{"compound": "monoclinic BaAsTe2F", "space_group": "C2/m", "method": "r2SCAN-L", "remark": "doubtful: the gap is so narrow that the bands may be inverted", "hole conductivity effective mass (directional harmonic mean) [m_0]": 1.177}
{"compound": "orthorhombic BaCrO4", "space_group": "Cmcm", "method": "DFT (r2SCAN)", "Ba 5p electron count per atom (filled states)": 5.9, "occupied Ba 5p band center relative to the valence band maximum [eV]": -9.70, "Cr 3d electron count per atom (filled states)": 3.9, "occupied Cr 3d band center relative to the valence band maximum [eV]": -3.32, "O 2p electron count per atom (filled states)": 4.8, "occupied O 2p band center relative to the valence band maximum [eV]": -1.76}